Simulation summary

compound & symmetry & method & result \\
\hline
RhCu$_{3}$F$_{8}$ & P1 & r2SCAN+U & volume of the unit cell (12 atoms) 159.6 Å³ \\
AuLaN & P4/nmm & TPSS & volume of the unit cell 109.7 Å³; number of atoms in the cell 6 \\